Calculated properties

1. tetragonal Zn2Pt2NiCoTi2 (P-4m2): r2SCAN meta-GGA quadrupole asymmetry parameter for zinc 0.64, Zn quadrupolar coupling constant CQ (absolute value) 0.380 MHz, highest NQR transition frequency for Zn 0.107 MHz